{"formula": "orthorhombic La11In9Al4", "sg": "Cmmm", "xc": "DFT (r2SCAN)", "mean net atomic charge of La from Bader analysis [e]": 1.15, "mean net atomic charge of In from Bader analysis [e]": -1.09, "mean net atomic charge of Al from Bader analysis [e]": -0.70}
{"formula": "ScAg2Au", "sg": "I-4m2", "xc": "DFT (r2SCAN)", "mean net atomic charge of Sc from Bader analysis [e]": 1.66, "mean net atomic charge of Ag from Bader analysis [e]": -0.33, "mean net atomic charge of Au from Bader analysis [e]": -1.00}
{"formula": "rhombohedral Ba3SmInS6", "sg": "R-3c", "xc": "r²SCAN+rVV10", "mean net atomic charge of Ba from Bader analysis [e]": 1.49, "mean net atomic charge of Sm from Bader analysis [e]": 1.92, "mean net atomic charge of In from Bader analysis [e]": 1.39, "mean net atomic charge of S from Bader analysis [e]": -1.30}
{"formula": "Pd8Bi2Sb", "sg": "C2/m", "xc": "DFT (r2SCAN)", "mean net atomic charge of Pd from Bader analysis [e]": -0.22, "mean net atomic charge of Bi from Bader analysis [e]": 0.56, "mean net atomic charge of Sb from Bader analysis [e]": 0.64}
{"formula": "monoclinic Hf2ON2", "sg": "C2/c", "xc": "DFT (r2SCAN)", "mean net atomic charge of Hf from Bader analysis [e]": 2.51, "mean net atomic charge of O from Bader analysis [e]": -1.42, "mean net atomic charge of N from Bader analysis [e]": -1.80}
{"formula": "triclinic Cu13Au2", "sg": "P-1", "xc": "DFT (r2SCAN)", "mean net atomic charge of Cu from Bader analysis [e]": 0.08, "mean net atomic charge of Au from Bader analysis [e]": -0.54}
{"formula": "orthorhombic Mo5Pt3", "sg": "Cmmm", "xc": "DFT (r2SCAN)", "mean net atomic charge of Mo from Bader analysis [e]": 0.62, "mean net atomic charge of Pt from Bader analysis [e]": -1.03}
{"formula": "tetragonal Ni15RhAl4", "sg": "P4/mmm", "xc": "DFT (r2SCAN)", "mean net atomic charge of Ni from Bader analysis [e]": -0.52, "mean net atomic charge of Rh from Bader analysis [e]": -0.29, "mean net atomic charge of Al from Bader analysis [e]": 2.04}
{"formula": "tetragonal CaIrSn", "sg": "P4/nmm", "xc": "r²SCAN+rVV10", "mean net atomic charge of Ca from Bader analysis [e]": 1.36, "mean net atomic charge of Ir from Bader analysis [e]": -1.15, "mean net atomic charge of Sn from Bader analysis [e]": -0.21}
{"formula": "zinc aluminate spinel", "sg": "Fd-3m", "xc": "DFT (r2SCAN)", "mean net atomic charge of Zn from Bader analysis [e]": 1.33, "mean net atomic charge of Al from Bader analysis [e]": 2.59, "mean net atomic charge of O from Bader analysis [e]": -1.63}
{"formula": "tetragonal Pd6CuAs", "sg": "I4/mmm", "xc": "DFT (r2SCAN)", "mean net atomic charge of Pd from Bader analysis [e]": -0.09, "mean net atomic charge of Cu from Bader analysis [e]": 0.32, "mean net atomic charge of As from Bader analysis [e]": 0.21}
{"formula": "hexagonal ThRu3B2", "sg": "P6/mmm", "xc": "DFT (r2SCAN)", "mean net atomic charge of Th from Bader analysis [e]": 1.65, "mean net atomic charge of Ru from Bader analysis [e]": -0.33, "mean net atomic charge of B from Bader analysis [e]": -0.34}